| formula | space group | method | result |
|---|---|---|---|
| Tl2ZrI2Br4 | C2/m | r2SCAN+rVV10 | quadrupole coupling size (Br) 63.5 MHz; highest NQR line (Br) 32.2 MHz |
| orthorhombic Ca2Cu2Zn | Immm | r²SCAN | quadrupole coupling size (Cu) 25.4 MHz; highest NQR line (Cu) 13.2 MHz; field gradient Vzz (Zn) 4.13 ×10²¹ V/m²; field gradient's asymmetry (Zn) 0.48; quadrupole coupling size (Zn) 12.2 MHz; highest NQR line (Zn) 3.51 MHz |
| orthorhombic ScMgRhIn3 | Pmma | r²SCAN | quadrupole coupling size (Mg) 14.9 MHz; highest NQR line (Mg) 4.47 MHz; field gradient Vzz (Rh) -4.05 ×10²¹ V/m²; field gradient's asymmetry (Rh) 0.88 |
| orthorhombic LaAg4Ga2 | Cmmm | r²SCAN | quadrupole coupling size (Ga) 8.24 MHz; highest NQR line (Ga) 4.13 MHz |
| orthorhombic ordered Hf0.5Zr0.5Cr2 | F222 | r²SCAN | quadrupole coupling size (Zr) 12.1 MHz; highest NQR line (Zr) 3.54 MHz; field gradient Vzz (Cr) -1.67 ×10²¹ V/m²; field gradient's asymmetry (Cr) 0.79; quadrupole coupling size (Cr) 6.06 MHz; highest NQR line (Cr) 3.33 MHz |
| orthorhombic RaLaAgTe3 | Cmcm | r2SCAN+rVV10 | quadrupole coupling size (La) 11.0 MHz; highest NQR line (La) 2.28 MHz |
| monoclinic C8H20N2O2S | C2/c | r2SCAN+rVV10 | quadrupole coupling size (N) 4.87 MHz; highest NQR line (N) 4.09 MHz; field gradient Vzz (S) 3.23 ×10²¹ V/m²; field gradient's asymmetry (S) 0.33; quadrupole coupling size (S) 5.42 MHz; highest NQR line (S) 2.76 MHz |
| monoclinic Au6Ge2Sb | C2/m | r²SCAN | quadrupole coupling size (Sb) 116 MHz; highest NQR line (Sb) 34.6 MHz |
| monoclinic Sc3ZrCo | C2/m | r²SCAN | quadrupole coupling size (Co) 12.2 MHz; highest NQR line (Co) 2.51 MHz |
| LaNiGe3 | I4mm | r²SCAN | quadrupole coupling size (Ni) 5.93 MHz; highest NQR line (Ni) 2.96 MHz |
| monoclinic Tl2PbCu2Br6 | C2/m | r2SCAN+rVV10 | quadrupole coupling size (Cu) 52.4 MHz; highest NQR line (Cu) 26.2 MHz |
| Ca(SH)2 | P-3m1 | r2SCAN+rVV10 | quadrupole coupling size (H) 0.152 MHz; highest NQR line (H) 0.114 MHz; field gradient Vzz (S) 16.3 ×10²¹ V/m²; field gradient's asymmetry (S) 0.00; quadrupole coupling size (S) 27.3 MHz; highest NQR line (S) 13.7 MHz |
| orthorhombic Li3CuO2 | Ibam | r²SCAN | quadrupole coupling size (O) 3.01 MHz; highest NQR line (O) 0.898 MHz |
| monoclinic Pd2Pt5Zn2 | C2/m | r²SCAN | quadrupole coupling size (Zn) 5.26 MHz; highest NQR line (Zn) 1.47 MHz |
| monoclinic BaZnMn2F8 | P2/m | r2SCAN+U | quadrupole coupling size (Zn) 10.0 MHz; highest NQR line (Zn) 2.84 MHz; field gradient Vzz (Mn) 4.82 ×10²¹ V/m²; field gradient's asymmetry (Mn) 0.72; quadrupole coupling size (Mn) 38.5 MHz; highest NQR line (Mn) 10.7 MHz |
| monoclinic K2MgU2Te6 | C2/m | r2SCAN+rVV10 | quadrupole coupling size (Mg) 0.601 MHz; highest NQR line (Mg) 0.175 MHz |
| monoclinic CrGeS3 | P2_1/m | r2SCAN+rVV10 | quadrupole coupling size (Ge) 13.4 MHz; highest NQR line (Ge) 2.19 MHz |
| monoclinic Ba2GaBiAs | P2_1/m | r2SCAN+rVV10 | quadrupole coupling size (Bi) 492 MHz; highest NQR line (Bi) 75.8 MHz; field gradient Vzz (As) 11.8 ×10²¹ V/m²; field gradient's asymmetry (As) 0.89; quadrupole coupling size (As) 88.6 MHz; highest NQR line (As) 49.9 MHz |
| tetragonal ScMgSn2 | I4/mmm | r²SCAN | quadrupole coupling size (Mg) 4.70 MHz; highest NQR line (Mg) 1.41 MHz; field gradient Vzz (Sn) -16.4 ×10²¹ V/m²; field gradient's asymmetry (Sn) 0.00 |
| triclinic C12H9Cl4NO | P-1 | r2SCAN+rVV10 | quadrupole coupling size (N) 3.62 MHz; highest NQR line (N) 3.03 MHz |
| tetragonal TaNb2Ru | P4/mmm | r²SCAN | quadrupole coupling size (Nb) 7.93 MHz; highest NQR line (Nb) 1.25 MHz; field gradient Vzz (Ru) 8.23 ×10²¹ V/m²; field gradient's asymmetry (Ru) 0.00; quadrupole coupling size (Ru) 91.6 MHz; highest NQR line (Ru) 27.5 MHz |
| Sc3NiRu2 | Cmmm | r²SCAN | quadrupole coupling size (Ru) 23.2 MHz; highest NQR line (Ru) 6.69 MHz |
| monoclinic Ca2N2Br | C2/c | r²SCAN | quadrupole coupling size (N) 3.75 MHz; highest NQR line (N) 3.00 MHz; field gradient Vzz (Br) 6.83 ×10²¹ V/m²; field gradient's asymmetry (Br) 0.38; quadrupole coupling size (Br) 51.0 MHz; highest NQR line (Br) 26.1 MHz |
| tetragonal CrMnNi2 | I-4m2 | r²SCAN | quadrupole coupling size (Mn) 5.61 MHz; highest NQR line (Mn) 1.68 MHz |